DFT results

[r2SCAN+D4] CdSb2Se2S2 (R-3m): volume of the conventional unit cell (hexagonal axes, 21 atoms) = 517.2 Å³
[DFT (r2SCAN)] ScLa2N3 (Pnma): unit cell volume = 384.2 Å³, number of atoms in the cell = 24
[DFT (r2SCAN)] AlIn4N2As3 (R3m): unit cell volume (hexagonal axes, 30 atoms) = 650.9 Å³, volume per atom = 21.70 Å³
[HSEsol] zinc-blende AlP (F-43m): cell volume V (8 atoms) = 162.2 Å³